Calculated properties

Formula & Space group & System & Theory & Remark & Lowest stable charge [e] \\
\hline
ordered Hf$_{0.5}$Zr$_{0.5}$O$_2$ & Pc, monoclinic & pair made of La incorporated on the Hf sublattice and Y incorporated on the Hf sublattice (La$_{\mathrm{Hf}}$–Y$_{\mathrm{Hf}}$), chemically ordered alloy & HSE & shallow levels aren't counted & -2 \\
fluorite calcium fluoride & - & pair made of La incorporated on the Ca sublattice and O incorporated on the F sublattice (La$_{\mathrm{Ca}}$–O$_{\mathrm{F}}$) & HSE & the host may rearrange around La_Ca–O_F(-2); shallow levels aren't counted & -2 \\
monoclinic zirconium dioxide & P2$_1$/c, monoclinic & pair made of Ge incorporated on the Zr sublattice and Y incorporated on the Zr sublattice (Ge$_{\mathrm{Zr}}$–Y$_{\mathrm{Zr}}$) & HSE & shallow levels aren't counted & -3 \\